We ran r2SCAN+rVV10 on a Mg(10-10)/AlGaN2(010) [wurtzite (10-10)] stack, coincidence cell 3 (remark: this method failed a lab check: work of separation) and found that its interface separation energy is 1.70 J/m2. When VMnAl (P3m1) is calculated with r2SCAN + spin-orbit coupling, the orbital contribution to the V magnetic moment with spins oriented along the c axis is -0.018 μ_B and the V orbital magnetic moment (spin quantization axis along a) is -0.017 μ_B. We ran HSE06 + spin-orbit coupling on n-type carriers in ScAlTeO6 (P-31c) and found that its S (600 K, doping 1e+18 cm⁻³) is -703 μV K⁻¹, its S (600 K, doping 1e+19 cm⁻³) is -505 μV K⁻¹, its S (600 K, doping 1e+20 cm⁻³) is -309 μV K⁻¹ and its S (600 K, doping 1e+21 cm⁻³) is -133 μV K⁻¹. We ran r²SCAN on Y3AsP2 (P-3m1) and found that its mean atoms-in-molecules (AIM) charge on Y is 1.85 e, its mean atoms-in-molecules (AIM) charge on As is -1.80 e and its mean atoms-in-molecules (AIM) charge on P is -1.88 e. We ran r2SCAN with HSE06 band edges on an Al_Zn center in BaZnGaF7 (P21/c) and found that its number of unpaired electrons in the +1 charge state is 0.00, its number of unpaired electrons in the 0 charge state is 1 and its number of unpaired electrons in the -1 charge state is 0.00. We ran MACE-MPA-0+D3(BJ) (machine-learned potential) on Zn2GeTe4 (I-42m) and found that its volume is 29.7 Å^3/atom. We ran r2SCAN+rVV10 on BaLa5Se8 (I-4) and found that its shortest La–Se distance is 3.03 Å and its shortest Ba–Se distance is 3.18 Å. We ran PBEsol+D3(BJ) on MgCdZnSe3 (Imm2) (remark: doubtful: it includes the strain energy of another functional's geometry) and found that its E_form is -0.72 eV atom⁻¹.